[PBEsol+DMFT] TiPd3Au2 (space group Cmmm): electronic heat capacity coefficient γ = 8.160 mJ/(mol K²)
[PBEsol+DMFT] Na2LiNiH6 (space group Fm-3m), at 6 GPa: electronic heat capacity coefficient γ = 6.09 mJ/(mol K²)